Computed values

Na₂PbI₄ (P2/m) by GGA-PBEsol → calculated bandgap energy 2.39 eV
NiWF₆ (R-3) by PBEsol+SOC → calculated bandgap energy 0.00 eV
Mn5Pt (Cmmm) by LDA → calculated bandgap energy 0.00 eV
SnAsN3 (P21) by HSE → calculated bandgap energy 2.87 eV
FeOCl (iron oxychloride) (Pmmn) by HSE → calculated bandgap energy 3.27 eV; vs observed: band gap 1.9 eV
BaB₂Se₄ (Cccm) by r²SCAN+rVV10 → calculated bandgap energy 1.88 eV
double perovskite Eu₂HoTaO₆ by HSE (remark: 4f levels left out) → calculated bandgap energy 2.06 eV
CuGe2P3 (Cc) by HSE → calculated bandgap energy 0.64 eV; vs observed: CuGe2P3 (phase not stated): band gap 0.9 eV (298 K)